We ran PBEsol on tetragonal trizinc diphosphide and found that its unit cell volume (Z = 8) is 715.6 Å³ and its volume per atom is 17.89 Å³.

When trigonal strontium digermanide is calculated with r²SCAN, the unit cell volume is 76.11 Å³ and the number of atoms in the cell is 3.

When GdCo3Pt2 [P6/mmm, no. 191] is calculated with HSE06, the unit cell volume (6 atoms) is 101.1 Å³.

When V2H [C222] is calculated with PET-OMAD-S (machine-learned potential), the unit cell volume is 56.85 Å³ and the number of atoms in the cell is 6.

We ran SevenNet-0+D3(BJ) (machine-learned potential) on Al2Sn4O11 [P-1, no. 2] and found that its unit cell volume is 216.2 Å³ and its number of formula units Z is 1.

When Ba2LuInSe5 [Cmc2_1, no. 36] is calculated with r2SCAN+rVV10, the unit cell volume is 1054 Å³ and the number of formula units Z is 4.

When cubic lead(II) titanate [Pm-3m, no. 221] is calculated with LDA, the unit cell volume (Z = 1) is 58.57 Å³ and the volume per atom is 11.71 Å³.

When MoRuGe [P-6m2, no. 187] is calculated with LDA, the unit cell volume is 42.11 Å³ and the number of atoms in the cell is 3.